DFT results

## YOF [Pbca, #61]
r2SCAN results
√⟨u²⟩ per Cartesian component for Y at 0 K: 0.034 Å
√⟨u²⟩ per Cartesian component for O at 0 K: 0.054 Å
√⟨u²⟩ per Cartesian component for F at 0 K: 0.060 Å

## CaScFe₂Si₂C [Cm, #8]
r2SCAN results
density of states at the Fermi energy: 0.34 per eV per atom

## CdHg₃STe₃ [Amm2, #38], Sb replacing Te (next to 4 Hg), 16.7% Sb
mBJ results
calculated ε(lowest unoccupied) − ε(highest occupied): 0.000 eV

## CsTlCl₄ [P2₁/c, #14]
r²SCAN+rVV10 results
volume: 33.9 Å3/atom